First-principles data

With r²SCAN, we obtain for YMgRh4 in F-43m a bulk modulus of 167 GPa. Calculations on La4Ag2ZnAl in R-3m with r²SCAN yield a bulk modulus of 51 GPa. With r²SCAN, we obtain for Mg2InTaN4 in I-42m a bulk modulus of 140 GPa. With MACE-MPA-0 (machine-learned potential), we obtain for PdPtCu2O4 in P2/m a bulk modulus of 119 GPa. With PET-OMat-S (machine-learned potential), we obtain for MoIr5 in Cmmm a bulk modulus of 327 GPa. With r²SCAN, we obtain for Th2Ni2InBi in I-42d a bulk modulus of 96 GPa. With r²SCAN, we obtain for Dy3Rh3Ga8 in Immm a bulk modulus of 107 GPa. Calculations on TaRu7 in P-6m2 with r²SCAN yield a bulk modulus of 313 GPa. With PET-OMAD-S (machine-learned potential), we obtain for Ti2VPd3Ge3 in Amm2 (remark: not the ground state) a bulk modulus of 162 GPa. Calculations on NaLi2AsO4 in Pmn21 with r²SCAN yield a bulk modulus of 62 GPa. With r2SCAN+rVV10, we obtain for La3AlVSe7 in P63 a bulk modulus of 53 GPa. Calculations on Nb2TaMo in C2/m with PET-MAD-S 1.6 (machine-learned potential) yield a bulk modulus of 132 GPa.